CaHfO2F2 (space group R3m) by PBE -> unit cell volume (hexagonal axes, Z = 3) 224.9 Å³
orthorhombic CsTlGeCl5Br (space group Imm2) by rev-vdW-DF2 -> volume of the unit cell 519.7 Å³, number of formula units Z 2